Computed values

zinc blende HgTe; r²SCAN with spin–orbit coupling (remark: The undoped crystal's own electrons and holes change the coefficient by 10 μV/K or more up to 10¹⁹ per cm³ at 300 K, up to 10¹⁹ at 600 K and up to 10²⁰ at 900 K, and the second set's often at heavier doping and lower temperature too. Those values, of which some even have their sign reversed, hang on the gap, and on giving electrons and holes the same relaxation time. r2SCAN can close a real gap. HSE06 gives these bands no gap); ratio of electrical conductivity to relaxation time at 300 K without doping 0.68 ×10¹⁸ per Ω m s; ratio of electrical conductivity to relaxation time at 600 K without doping 1.8 ×10¹⁸ per Ω m s; ratio of electrical conductivity to relaxation time at 900 K without doping 3.2 ×10¹⁸ per Ω m s
AgCuHgSnTe₄ in I-4, no. 82; r²SCAN with spin–orbit coupling (remark: The undoped crystal's own electrons and holes change the coefficient by 10 μV/K or more up to 10²⁰ per cm³ at 300 K, up to 10²⁰ at 600 K and up to 10²⁰ at 900 K, and the second set's often at heavier doping and lower temperature too. Those values, of which some even have their sign reversed, hang on the overlap, and on giving electrons and holes the same relaxation time. r2SCAN can close a real gap. HSE06 gives these bands a gap of 0.11 eV); ratio of electrical conductivity to relaxation time at 300 K without doping 7.2 ×10¹⁸ per Ω m s; ratio of electrical conductivity to relaxation time at 600 K without doping 9.3 ×10¹⁸ per Ω m s; ratio of electrical conductivity to relaxation time at 900 K without doping 12 ×10¹⁸ per Ω m s
ZrAl₈C₇ in R-3m, no. 166; HSE06 with spin–orbit coupling; undoped electrical conductivity over relaxation time along the a axis at 300 K 0.026 ×10¹⁸ per Ω m s; undoped electrical conductivity over relaxation time along the a axis at 600 K 1.2 ×10¹⁸ per Ω m s; undoped electrical conductivity over relaxation time along the a axis at 900 K 5.1 ×10¹⁸ per Ω m s
AgInHfS₄ in Imma, no. 74; r²SCAN with spin–orbit coupling (remark: The undoped crystal's own electrons and holes change the coefficient by 10 μV/K or more up to 10¹⁸ per cm³ at 900 K, and the second set's often at heavier doping and lower temperature too. Those values hang on the gap, and on giving electrons and holes the same relaxation time. r2SCAN usually makes a gap too narrow. HSE06 gives these bands a gap of 1.55 eV); ratio of electrical conductivity to relaxation time at 600 K without doping 0.00032 ×10¹⁸ per Ω m s; ratio of electrical conductivity to relaxation time at 900 K without doping 0.016 ×10¹⁸ per Ω m s
CuAuSe₄ in P2₁/m, no. 11; r²SCAN with spin–orbit coupling (remark: The undoped crystal's own electrons and holes change the coefficient by 10 μV/K or more up to 10¹⁹ per cm³ at 300 K, up to 10²⁰ at 600 K and up to 10²⁰ at 900 K, and the second set's often at heavier doping and lower temperature too. Those values, of which some even have their sign reversed, hang on the gap, and on giving electrons and holes the same relaxation time. r2SCAN usually makes a gap too narrow. HSE06 gives these bands a gap of 0.52 eV); largest principal value of the undoped σ/τ tensor at 600 K 2.2 ×10¹⁸ per Ω m s; largest principal value of the undoped σ/τ tensor at 900 K 5.6 ×10¹⁸ per Ω m s; undoped σ/τ along the second-best conducting axis at 300 K 0.13 ×10¹⁸ per Ω m s; undoped σ/τ along the second-best conducting axis at 600 K 1.0 ×10¹⁸ per Ω m s; undoped σ/τ along the second-best conducting axis at 900 K 2.5 ×10¹⁸ per Ω m s
Ce(SO4)2·4H2O in Fddd; r²SCAN with spin–orbit coupling (remark: The undoped crystal's own electrons and holes change the coefficient by 10 μV/K or more up to 10¹⁸ per cm³ at 900 K, and the second set's often at heavier doping and lower temperature too. Those values hang on the gap, and on giving electrons and holes the same relaxation time. r2SCAN usually makes a gap too narrow. HSE06 gives these bands a gap of 2.56 eV; The holes are so heavy that they may hop rather than move in bands, which the calculation assumes); undoped electrical conductivity over relaxation time along the a axis at 900 K 0.0020 ×10¹⁸ per Ω m s; b-axis electrical conductivity per relaxation time σ/τ of the undoped material at 900 K 0.0013 ×10¹⁸ per Ω m s
CuAlGeSe₄ in I-4, no. 82; r²SCAN with spin–orbit coupling (remark: The undoped crystal's own electrons and holes change the coefficient by 10 μV/K or more up to 10¹⁸ per cm³ at 900 K, and the second set's often at heavier doping and lower temperature too. Those values hang on the gap, and on giving electrons and holes the same relaxation time. r2SCAN usually makes a gap too narrow. HSE06 gives these bands a gap of 1.95 eV); undoped electrical conductivity over relaxation time along the a axis at 600 K 3.6e-05 ×10¹⁸ per Ω m s; undoped electrical conductivity over relaxation time along the a axis at 900 K 0.0051 ×10¹⁸ per Ω m s; intrinsic electrical conductivity in the c direction divided by the relaxation time at 600 K 3.5e-05 ×10¹⁸ per Ω m s; intrinsic electrical conductivity in the c direction divided by the relaxation time at 900 K 0.0046 ×10¹⁸ per Ω m s
As₂Te₅ in C2/m, no. 12; r²SCAN with spin–orbit coupling (remark: The undoped crystal's own electrons and holes change the coefficient by 10 μV/K or more up to 10²⁰ per cm³ at 300 K, up to 10²⁰ at 600 K and up to 10²¹ at 900 K, and the second set's often at heavier doping and lower temperature too. Those values, of which some even have their sign reversed, hang on the overlap, and on giving electrons and holes the same relaxation time. r2SCAN can close a real gap. HSE06 gives these bands no gap); ratio of electrical conductivity to relaxation time at 300 K without doping 6.7 ×10¹⁸ per Ω m s; ratio of electrical conductivity to relaxation time at 600 K without doping 10 ×10¹⁸ per Ω m s; ratio of electrical conductivity to relaxation time at 900 K without doping 16 ×10¹⁸ per Ω m s
MgGaAlTe₄ in I-4, no. 82; r²SCAN with spin–orbit coupling; undoped electrical conductivity over relaxation time along the a axis at 900 K 0.00046 ×10¹⁸ per Ω m s; intrinsic electrical conductivity in the c direction divided by the relaxation time at 900 K 0.00053 ×10¹⁸ per Ω m s
PtS in P4₂/m, no. 84; r²SCAN with spin–orbit coupling (remark: The undoped crystal's own electrons and holes change the coefficient by 10 μV/K or more up to 10¹⁹ per cm³ at 600 K and up to 10²⁰ at 900 K, and the second set's often at heavier doping and lower temperature too. Those values, of which some even have their sign reversed, hang on the gap, and on giving electrons and holes the same relaxation time. r2SCAN usually makes a gap too narrow. HSE06 gives these bands a gap of 1.19 eV); ratio of electrical conductivity to relaxation time at 300 K without doping 0.0011 ×10¹⁸ per Ω m s; ratio of electrical conductivity to relaxation time at 600 K without doping 0.19 ×10¹⁸ per Ω m s; ratio of electrical conductivity to relaxation time at 900 K without doping 1.3 ×10¹⁸ per Ω m s
ZnSnSbP in Cc, no. 9; HSE06 with spin–orbit coupling; ratio of electrical conductivity to relaxation time at 600 K without doping 0.00049 ×10¹⁸ per Ω m s; ratio of electrical conductivity to relaxation time at 900 K without doping 0.021 ×10¹⁸ per Ω m s
La₃TiP₅ in P6₃/mcm, no. 193; r²SCAN with spin–orbit coupling (remark: The undoped crystal's own electrons and holes change the coefficient by 10 μV/K or more up to 10²¹ per cm³ at 300 K, up to 10²¹ at 600 K and up to 10²¹ at 900 K, and the second set's often at heavier doping and lower temperature too. Those values hang on the overlap, and on giving electrons and holes the same relaxation time. r2SCAN can close a real gap. HSE06 gives these bands no gap); ratio of electrical conductivity to relaxation time at 300 K without doping 230 ×10¹⁸ per Ω m s; ratio of electrical conductivity to relaxation time at 600 K without doping 220 ×10¹⁸ per Ω m s; ratio of electrical conductivity to relaxation time at 900 K without doping 220 ×10¹⁸ per Ω m s
HoAgPb in P6₃mc, no. 186; r²SCAN with spin–orbit coupling (remark: The undoped crystal's own electrons and holes change the coefficient by 10 μV/K or more up to 10²⁰ per cm³ at 300 K, up to 10²¹ at 600 K and up to 10²¹ at 900 K, and the second set's often at heavier doping and lower temperature too. Those values, of which some even have their sign reversed, hang on the overlap, and on giving electrons and holes the same relaxation time. r2SCAN can close a real gap); ratio of electrical conductivity to relaxation time at 300 K without doping 67 ×10¹⁸ per Ω m s; ratio of electrical conductivity to relaxation time at 600 K without doping 67 ×10¹⁸ per Ω m s; ratio of electrical conductivity to relaxation time at 900 K without doping 68 ×10¹⁸ per Ω m s
LaAlTe2 in Pm; HSE06 with spin–orbit coupling; largest principal value of the undoped σ/τ tensor at 300 K 3.7e-05 ×10¹⁸ per Ω m s; largest principal value of the undoped σ/τ tensor at 600 K 0.025 ×10¹⁸ per Ω m s; largest principal value of the undoped σ/τ tensor at 900 K 0.30 ×10¹⁸ per Ω m s; undoped σ/τ along the second-best conducting axis at 300 K 2.3e-05 ×10¹⁸ per Ω m s; undoped σ/τ along the second-best conducting axis at 600 K 0.016 ×10¹⁸ per Ω m s; undoped σ/τ along the second-best conducting axis at 900 K 0.19 ×10¹⁸ per Ω m s
In₂AsP in P-4m2, no. 115; HSE06 with spin–orbit coupling; ratio of electrical conductivity to relaxation time at 600 K without doping 0.0012 ×10¹⁸ per Ω m s; ratio of electrical conductivity to relaxation time at 900 K without doping 0.031 ×10¹⁸ per Ω m s
Ag₂HgSiTe₃Se in Cm, no. 8; HSE06 with spin–orbit coupling; largest principal value of the undoped σ/τ tensor at 600 K 0.0015 ×10¹⁸ per Ω m s; largest principal value of the undoped σ/τ tensor at 900 K 0.048 ×10¹⁸ per Ω m s; undoped σ/τ along the second-best conducting axis at 600 K 0.00073 ×10¹⁸ per Ω m s; undoped σ/τ along the second-best conducting axis at 900 K 0.022 ×10¹⁸ per Ω m s; σ3/τ (undoped, 600 K) 0.00054 ×10¹⁸ per Ω m s; σ3/τ (undoped, 900 K) 0.018 ×10¹⁸ per Ω m s
Ag₂CdSnSeS₃ in Cm, no. 8; HSE06 with spin–orbit coupling; largest principal value of the undoped σ/τ tensor at 600 K 7.9e-05 ×10¹⁸ per Ω m s; largest principal value of the undoped σ/τ tensor at 900 K 0.0061 ×10¹⁸ per Ω m s; undoped σ/τ along the second-best conducting axis at 600 K 6.4e-05 ×10¹⁸ per Ω m s; undoped σ/τ along the second-best conducting axis at 900 K 0.0053 ×10¹⁸ per Ω m s; σ3/τ (undoped, 600 K) 6.3e-05 ×10¹⁸ per Ω m s; σ3/τ (undoped, 900 K) 0.0051 ×10¹⁸ per Ω m s
BaSr₂Te₃ in P-3m1, no. 164; r²SCAN with spin–orbit coupling; undoped electrical conductivity over relaxation time along the a axis at 900 K 0.00016 ×10¹⁸ per Ω m s; intrinsic electrical conductivity in the c direction divided by the relaxation time at 900 K 0.00015 ×10¹⁸ per Ω m s
PbSnTe2 in R3m; HSE06 with spin–orbit coupling; ratio of electrical conductivity to relaxation time at 600 K without doping 1.6 ×10¹⁸ per Ω m s; ratio of electrical conductivity to relaxation time at 900 K without doping 5.0 ×10¹⁸ per Ω m s
KHgSb in P63/mmc; HSE06 with spin–orbit coupling; undoped electrical conductivity over relaxation time along the a axis at 300 K 0.025 ×10¹⁸ per Ω m s; undoped electrical conductivity over relaxation time along the a axis at 600 K 0.91 ×10¹⁸ per Ω m s; undoped electrical conductivity over relaxation time along the a axis at 900 K 3.6 ×10¹⁸ per Ω m s; intrinsic electrical conductivity in the c direction divided by the relaxation time at 300 K 0.00096 ×10¹⁸ per Ω m s; intrinsic electrical conductivity in the c direction divided by the relaxation time at 600 K 0.030 ×10¹⁸ per Ω m s; intrinsic electrical conductivity in the c direction divided by the relaxation time at 900 K 0.098 ×10¹⁸ per Ω m s
NaSb in P2₁/c, no. 14; r²SCAN with spin–orbit coupling (remark: The undoped crystal's own electrons and holes change the coefficient by 10 μV/K or more up to 10¹⁸ per cm³ at 600 K and up to 10¹⁹ at 900 K, and the second set's often at heavier doping and lower temperature too. Those values, of which some even have their sign reversed, hang on the gap, and on giving electrons and holes the same relaxation time. r2SCAN usually makes a gap too narrow. HSE06 gives these bands a gap of 0.89 eV); largest principal value of the undoped σ/τ tensor at 600 K 0.0091 ×10¹⁸ per Ω m s; largest principal value of the undoped σ/τ tensor at 900 K 0.16 ×10¹⁸ per Ω m s; undoped σ/τ along the second-best conducting axis at 600 K 0.0089 ×10¹⁸ per Ω m s; undoped σ/τ along the second-best conducting axis at 900 K 0.15 ×10¹⁸ per Ω m s; σ3/τ (undoped, 600 K) 0.0080 ×10¹⁸ per Ω m s; σ3/τ (undoped, 900 K) 0.13 ×10¹⁸ per Ω m s
MgCd₄Te₅ in R3m, no. 160; HSE06 with spin–orbit coupling; ratio of electrical conductivity to relaxation time at 900 K without doping 0.00034 ×10¹⁸ per Ω m s
Cu₃PSe₄ in I-42m, no. 121; HSE06 with spin–orbit coupling; undoped electrical conductivity over relaxation time along the a axis at 600 K 0.0012 ×10¹⁸ per Ω m s; undoped electrical conductivity over relaxation time along the a axis at 900 K 0.042 ×10¹⁸ per Ω m s; intrinsic electrical conductivity in the c direction divided by the relaxation time at 600 K 0.00095 ×10¹⁸ per Ω m s; intrinsic electrical conductivity in the c direction divided by the relaxation time at 900 K 0.032 ×10¹⁸ per Ω m s
Cs₂S₃ in Cmc2₁, no. 36; r²SCAN with spin–orbit coupling (remark: The undoped crystal's own electrons and holes change the coefficient by 10 μV/K or more up to 10¹⁸ per cm³ at 900 K, and the second set's often at heavier doping and lower temperature too. Those values hang on the gap, and on giving electrons and holes the same relaxation time. r2SCAN usually makes a gap too narrow. HSE06 gives these bands a gap of 2.41 eV; The holes are so heavy that they may hop rather than move in bands, which the calculation assumes); undoped electrical conductivity over relaxation time along the a axis at 900 K 0.00096 ×10¹⁸ per Ω m s; b-axis electrical conductivity per relaxation time σ/τ of the undoped material at 900 K 9.9e-05 ×10¹⁸ per Ω m s; intrinsic electrical conductivity in the c direction divided by the relaxation time at 900 K 0.00052 ×10¹⁸ per Ω m s
HgCd₄S₅ in R3m, no. 160; HSE06 with spin–orbit coupling; ratio of electrical conductivity to relaxation time at 900 K without doping 0.00042 ×10¹⁸ per Ω m s
RbNdTe2 in R-3m; r²SCAN with spin–orbit coupling; ratio of electrical conductivity to relaxation time at 900 K without doping 0.0030 ×10¹⁸ per Ω m s
WMo₃Se₈ in P-6m2, no. 187; r²SCAN with spin–orbit coupling (remark: The undoped crystal's own electrons and holes change the coefficient by 10 μV/K or more up to 10¹⁸ per cm³ at 900 K, and the second set's often at heavier doping and lower temperature too. Those values hang on the gap, and on giving electrons and holes the same relaxation time. r2SCAN usually makes a gap too narrow); undoped electrical conductivity over relaxation time along the a axis at 600 K 0.00097 ×10¹⁸ per Ω m s; undoped electrical conductivity over relaxation time along the a axis at 900 K 0.040 ×10¹⁸ per Ω m s
CdZn₄Te₄S in Imm2, no. 44; HSE06 with spin–orbit coupling; undoped electrical conductivity over relaxation time along the a axis at 900 K 5.2e-05 ×10¹⁸ per Ω m s; b-axis electrical conductivity per relaxation time σ/τ of the undoped material at 900 K 3.8e-05 ×10¹⁸ per Ω m s; intrinsic electrical conductivity in the c direction divided by the relaxation time at 900 K 4.5e-05 ×10¹⁸ per Ω m s
Ca₂MgBiSb in Cmc2₁, no. 36; r²SCAN with spin–orbit coupling (remark: The undoped crystal's own electrons and holes change the coefficient by 10 μV/K or more up to 10¹⁹ per cm³ at 600 K and up to 10¹⁹ at 900 K, and the second set's often at heavier doping and lower temperature too. Those values hang on the gap, and on giving electrons and holes the same relaxation time. r2SCAN usually makes a gap too narrow. HSE06 gives these bands a gap of 0.35 eV); ratio of electrical conductivity to relaxation time at 300 K without doping 0.0085 ×10¹⁸ per Ω m s; ratio of electrical conductivity to relaxation time at 600 K without doping 0.24 ×10¹⁸ per Ω m s; ratio of electrical conductivity to relaxation time at 900 K without doping 0.95 ×10¹⁸ per Ω m s
Y₄N₂Te₂S in C2/m, no. 12; HSE06 with spin–orbit coupling; ratio of electrical conductivity to relaxation time at 900 K without doping 0.00084 ×10¹⁸ per Ω m s
Ba2Pb in Pnma; r²SCAN with spin–orbit coupling (remark: The undoped crystal's own electrons and holes change the coefficient by 10 μV/K or more up to 10¹⁸ per cm³ at 300 K, up to 10¹⁹ at 600 K and up to 10²⁰ at 900 K, and the second set's often at heavier doping and lower temperature too. Those values, of which some even have their sign reversed, hang on the gap, and on giving electrons and holes the same relaxation time. r2SCAN usually makes a gap too narrow); intrinsic electrical conductivity in the c direction divided by the relaxation time at 300 K 0.018 ×10¹⁸ per Ω m s; intrinsic electrical conductivity in the c direction divided by the relaxation time at 600 K 0.29 ×10¹⁸ per Ω m s; intrinsic electrical conductivity in the c direction divided by the relaxation time at 900 K 1.1 ×10¹⁸ per Ω m s
Na6WP4 in P63mc; HSE06 with spin–orbit coupling; ratio of electrical conductivity to relaxation time at 900 K without doping 0.00020 ×10¹⁸ per Ω m s